With DFT (PBEsol), we obtain for wurtzite CdSe a unit-cell volume (Z = 2) of 112.5 Å³ and a volume per atom of 28.13 Å³. With r2SCAN meta-GGA, we obtain for SrCaYBiO<sub>6</sub> (No. 4) a cell volume V (Z = 2) of 286.6 Å³. With DFT (PBE), we obtain for NiV<sub>2</sub> (No. 225) a unit-cell volume of 174.5 Å³, a number of formula units Z of 4 and a volume per atom of 14.54 Å³. Calculations on CsAgMnO3 (P21/m) with r²SCAN+U yield a volume of the conventional unit cell (Z = 2) of 205.3 Å³ and a volume per atom of 17.11 Å³. With r²SCAN+SOC, we obtain for chalcopyrite CuAlSe<sub>2</sub> (No. 122) a cell volume (16 atoms) of 345.8 Å³. With r²SCAN+rVV10, we obtain for RbKLi2Cl4 (I-4) a cell volume of 404.5 Å³ and a number of atoms in the cell of 16. Calculations on YLuCu<sub>2</sub>Te<sub>4</sub> (No. 10) with optB88-vdW yield a volume of the conventional unit cell of 227.8 Å³ and a number of atoms in the cell of 8. Calculations on CoSn2 (I4/mcm) with SevenNet-l3i5 (machine-learned potential) yield a unit cell volume of 222.9 Å³, a number of formula units Z of 4 and a volume per atom of 18.58 Å³. With DFT (PBEsol), we obtain for Mg3Y3PtCoAl (P-6) a unit cell volume of 189.9 Å³ and a number of atoms in the cell of 9. Calculations on IrRuSi<sub>2</sub> (No. 31) with MACE-MPA-0 (machine-learned potential) yield a conventional cell volume (8 atoms) of 112.0 Å³. With r²SCAN+rVV10, we obtain for C<sub>15</sub>H<sub>18</sub>N<sub>2</sub>O<sub>3</sub> (No. 2) a unit cell volume (76 atoms) of 632.3 Å³. Calculations on SnS2 (P42/mnm) with DFT (PBE) yield a unit-cell volume of 149.9 Å³ and a number of formula units Z of 2. Calculations on NaNSiO (No. 160) with vdW-DF2 yield a unit cell volume (hexagonal axes, 12 atoms) of 209.7 Å³ and a volume per atom of 17.47 Å³. Calculations on Ga<sub>4</sub>Al<sub>2</sub>In<sub>2</sub>Te<sub>3</sub>SeS<sub>4</sub> (No. 8) with rev-vdW-DF2 yield a conventional cell volume of 854.2 Å³, a number of formula units Z of 2 and a volume per atom of 26.70 Å³. With vdW-DF-C09, we obtain for Pt<sub>5</sub>CuP (No. 123) a unit-cell volume (Z = 1) of 103.5 Å³. With r2SCAN meta-GGA, we obtain for La4AlInO (I4mm) a volume of the unit cell (14 atoms) of 417.4 Å³. Calculations on matlockite (PbClF) (No. 129) with HSE06+D3 yield a conventional cell volume of 119.2 Å³, a number of formula units Z of 2 and a volume per atom of 19.86 Å³. With r2SCAN meta-GGA, we obtain for gamma-Ca2SiO4 (Pnma) a cell volume (Z = 4) of 386.7 Å³ and a volume per atom of 13.81 Å³. Calculations on GdScP<sub>2</sub> (No. 166) with r2SCAN meta-GGA yield a unit-cell volume (hexagonal axes, Z = 3) of 254.3 Å³ and a volume per atom of 21.19 Å³. Calculations on SrMo6Se6 (P-3) with r²SCAN+rVV10 yield a volume of the conventional unit cell (Z = 2) of 586.3 Å³. Calculations on BeCd<sub>3</sub>Te<sub>4</sub> (No. 121) with r2SCAN meta-GGA yield a unit cell volume (16 atoms) of 505.1 Å³. With HSE06 hybrid DFT, we obtain for KCuO (No. 139) a conventional cell volume (Z = 8) of 481.9 Å³ and a volume per atom of 20.08 Å³. With r²SCANh, we obtain for Al<sub>4</sub>Ge<sub>3</sub>O<sub>12</sub> (No. 18) a volume of the conventional unit cell (38 atoms) of 366.7 Å³ and a volume per atom of 9.650 Å³. Calculations on Mg<sub>2</sub>PtGa (No. 216) with r2SCAN meta-GGA yield a unit-cell volume of 256.6 Å³ and a number of formula units Z of 4.